Simulation summary

Formula  Symmetry  Case  Theory  Cleavage energy [J/m^2]
SrS2O6  R3  sheet, 4 layers  r²SCAN+D3(BJ)  0.13
Ga2Te5  No. 36  nanosheet, 1L  rVV10  0.38
MgTe  No. 166  nanosheet, 1L  HSE06+D3  0.16